Simulation summary

r2SCAN predicts that Cu4YSi3 (space group No. 123) has an ε_2^inter(0.5 eV) of 39, an ε_2^inter(0.75 eV) of 29, an ε_2^inter(1 eV) of 19, an ε_2^inter(1.25 eV) of 11, an ε_2^inter(1.5 eV) of 10 and an ε_2^inter(2 eV) of 10. r2SCAN shifted to the HSE06 gap gives InCr5Se8 (space group C2/m) a calculated offset of the absorption onset above the band gap of 0.30 eV, a direct optical absorption onset E_onset at 10 μm⁻¹ of 1.34 eV, an α_dir(589 nm) of 31 per μm and a maximum theoretical PV efficiency for a 0.5-micrometer-thick absorber (direct absorption only) of 22.6 %. r2SCAN predicts that Hf2PbSrO6 (space group No. 31) has a mass per unit volume of 8.99 g/cm³, a formation energy with respect to competing phases of 11 meV/atom and a cohesive energy of 6.64 eV/atom. r2SCAN predicts that AlAuS2 (space group No. 166) has an isochoric specific heat capacity (298 K) of 0.302 J/g·K. r2SCAN predicts that Ti2CoZn2 (space group I4/mmm) has a volume dependence of the magnetic moment, ∂ln m/∂ln V of 1.72 and a hydrostatic bulk modulus of 119 GPa. r2SCAN+U predicts that Mo2P4O15 (space group No. 4) has a spontaneous polarization of 0.0 μC/cm² and an upper limit of the energy barrier to polarisation reversal of 1.2 meV/atom. PBEsol gives SbSe5 (space group P2/m) an enthalpy of formation of 0.0 eV/atom. PBEsol gives AlCd2Ca3 (space group No. 123) a bulk modulus B of 38 GPa.